First-principles data

Formula & Space group & Method & Lowest Γ-point phonon frequency excluding acoustic modes (imaginary reported as negative) [cm⁻¹] & Total EPC strength λ & Electron MFP at 300 K [nm] \\
\hline
TiW3CN3 & Amm2 & DFT (PBEsol) & 164.5 & 0.352 & 7.643 \\